| crystal | symmetry | method | E − E(Pmmn ordering) [meV atom⁻¹] |
|---|---|---|---|
| Sc2GeSe | #15 | SevenNet-l3i5 (machine-learned potential) | -15.88 |